Calculated properties

r2SCAN+U gives NiGeTeO₆ [P3̄1c] a largest local moment of 1.76 μ_B, a net magnetization of 0.00 T and a min(E_non-FM) − EFM of -6 meV per magnetic atom. DFT-HSE06 gives the lanthanum molybdenum oxide La₂Mo₄O₁₅ [P2₁/c] (biaxially strained by +0.5% in the (001) plane) a calculated Eg^dir of 4.727 eV.